Calculated properties

According to r²SCAN, CaNi6Ga4 (P-6m2) (remark: metallic, and in good metals electrons carry most of the heat) has a bulk over shear modulus of 2.77, a longitudinal sound speed of 5.24 km/s, a transverse sound speed of 2.59 km/s, a mean sound speed of 2.90 km/s, a Debye temperature of 362 K and a minimum lattice thermal conductivity of 1.0 W/(m K).